* Sn2Te2Se (R-3m, No. 166), 2D sheet, number of layers: 1: r2SCAN+rVV10 (remark: doubtful) vacuum work function 4.88 eV
* LiNbSeS (P-3m1, No. 164): r2SCAN in-plane electron effective mass m*_ab 0.74 m₀, conduction-band effective mass along c 0.52 m₀
* BaTbPuO6 (barium terbium plutonium oxide) (P-31c, No. 163): r2SCAN in-plane electron effective mass m*_ab 16 m₀, conduction-band effective mass along c 27 m₀
* Co2Ni intermetallic (Immm, No. 71): r2SCAN reflectance at 450 nm 64 %, reflectance at 550 nm 60 %, reflectance at 633 nm 65 %, reflectance at 650 nm 66 %